First-principles data

Cu3IrIn8 (Pm-3m)
functional: HISS
volume of the conventional unit cell: 252.0 Å³
number of formula units Z: 1

W3MoS4Te4 (Pm)
functional: LDA
volume of the conventional unit cell: 254.5 Å³
number of atoms in the cell: 12

BaLa(BO3)(CO3) (P21/m)
functional: r2SCAN
volume of the conventional unit cell: 287.0 Å³
number of atoms in the cell: 20

rock-salt VC (Fm-3m)
functional: PBEsol
volume of the conventional unit cell (Z = 4): 69.90 Å³

ditantalum carbide (Pnnm)
functional: r2SCAN
volume of the conventional unit cell: 82.68 Å³
number of atoms in the cell: 6

LuScTa2O8 (P2)
functional: MACE-MPA-0 (machine-learned potential)
volume of the conventional unit cell: 147.9 Å³
number of formula units Z: 1

Ti2RuH2 (I4/mmm)
functional: r2SCAN
volume of the conventional unit cell (Z = 2): 101.2 Å³

GdPtHgAg (F-43m)
functional: PBEsol+U
volume of the conventional unit cell: 320.1 Å³
number of formula units Z: 4

Fe3Ni2 (Fmmm)
functional: EAM (force field)
volume of the conventional unit cell (Z = 4): 225.1 Å³

RhH (Fm-3m)
functional: PBE
volume of the conventional unit cell (Z = 4): 66.08 Å³

YCoAl2 (Cmcm)
functional: r2SCAN
volume of the conventional unit cell (16 atoms): 282.2 Å³
volume per atom: 17.63 Å³

In3GaAs4 (Amm2)
functional: PBEsol
volume of the conventional unit cell: 452.5 Å³
number of atoms in the cell: 16

Cu2SiS2Se (Imm2)
functional: PET-OMAD-S (machine-learned potential)
volume of the conventional unit cell (12 atoms): 217.5 Å³

ScRu2Si2 (Pbcm)
functional: r2SCAN
volume of the conventional unit cell (Z = 4): 292.2 Å³

LiNCO (R3m)
functional: PET-OMat-S (machine-learned potential)
volume of the conventional unit cell (hexagonal axes, 12 atoms): 134.3 Å³
volume per atom: 11.19 Å³

Ti6Nb3FeCo2 (Cmmm)
functional: PET-OMat-S (machine-learned potential)
volume of the conventional unit cell: 369.1 Å³
number of atoms in the cell: 24

NaLi5Cl3Br3 (P1)
functional: r2SCAN
volume of the conventional unit cell: 288.0 Å³
number of formula units Z: 1

Li2HgCl4 (P-42m)
functional: r2SCAN+rVV10
volume of the conventional unit cell: 166.6 Å³
number of formula units Z: 1
volume per atom: 23.80 Å³

CsTl2TaO4 (Imm2)
functional: HSE06
volume of the conventional unit cell: 397.3 Å³
number of formula units Z: 2

Ba3WN3 (Cmcm)
functional: r2SCAN
volume of the conventional unit cell: 632.2 Å³
number of formula units Z: 4

Zr4Zn2O (P-1)
functional: SevenNet-0 (machine-learned potential)
volume of the conventional unit cell (Z = 1): 121.6 Å³
volume per atom: 17.37 Å³

Ba3P3O10Cl (Pca21)
functional: optB88-vdW
volume of the conventional unit cell: 1133 Å³
number of formula units Z: 4
volume per atom: 16.66 Å³

Li11AuMo6O24 (P1)
functional: HSE06
volume of the conventional unit cell (Z = 1): 590.1 Å³

Al2InGa2As5 (Cm)
functional: r2SCAN
volume of the conventional unit cell: 477.0 Å³
number of formula units Z: 2